Calculated properties

NiRh2Cu [Pmm2, No. 25] was studied in r2SCAN, where its net magnetic moment equals 0.55 μB per atom.
Within r2SCAN+U+rVV10, FeOF [Pmmn] is found to have a net magnetic moment of 0.00 μB per atom.